When Au$_2$GeS$_3$ (Imm2, No. 44) is calculated with PET-OMat-S (machine-learned potential), the volume of the conventional unit cell is 271.5 Å³ and the number of formula units Z is 2.

We ran r2SCAN meta-GGA on Ba$_3$SrMg$_8$ (P3m1, No. 156) and found that its unit cell volume is 399.8 Å³, its number of formula units Z is 1 and its volume per atom is 33.32 Å³.

We ran DFT (PBEsol) on LaNiPt$_4$ (Cmmm, No. 65) and found that its cell volume V is 209.9 Å³ and its number of atoms in the cell is 12.

We ran Stillinger-Weber (force field) on Cd$_5$S$_3$Te$_2$ (I-4m2, No. 119) and found that its unit cell volume is 564.3 Å³ and its number of formula units Z is 2.

When AgScO2 (R3m) is calculated with DFT (PBE), the volume of the unit cell (hexagonal axes, Z = 3) is 162.7 Å³ and the volume per atom is 13.56 Å³.

When TaSbO$_4$ (Cmcm, No. 63) is calculated with DFT (PBE), the unit cell volume (24 atoms) is 343.0 Å³.

We ran r2SCAN meta-GGA on CsNbO2F2 (Amm2) and found that its conventional cell volume is 207.6 Å³ and its number of atoms in the cell is 12.

When BaGa2Ge2 (I4/mmm) is calculated with r2SCAN meta-GGA, the cell volume V is 235.8 Å³ and the number of atoms in the cell is 10.